Computed values

formula & symmetry & theory & result \\
\hline
BeCdSi$_2$As$_4$ & No. 82 & r2SCAN meta-GGA & unit cell volume 342.4 Å³; number of formula units Z 2 \\
Sn2Ge2SSe2Te & Pmm2 & DFT (PBEsol) & unit cell volume 198.0 Å³; number of formula units Z 1 \\
RaP2O6 & P-31m & SCAN & unit cell volume 109.0 Å³; number of atoms in the cell 9; volume per atom 12.11 Å³ \\
lutetium orthotantalate & No. 115 & DFT (PBE) & unit cell volume 67.66 Å³; number of formula units Z 1 \\
SiGeS$_4$ & No. 4 & r²SCAN+D3(BJ) & unit cell volume 282.8 Å³; number of formula units Z 2; volume per atom 23.57 Å³ \\
beta-silver(I) telluride & No. 14 & DFT (PBEsol) & unit cell volume (12 atoms) 261.8 Å³; volume per atom 21.82 Å³ \\
Mg$_2$WN$_3$ & No. 15 & SG4 & unit cell volume 281.3 Å³; number of formula units Z 4 \\
GaAlPSb & P3m1 & r2SCAN meta-GGA & unit cell volume 98.93 Å³; number of atoms in the cell 4 \\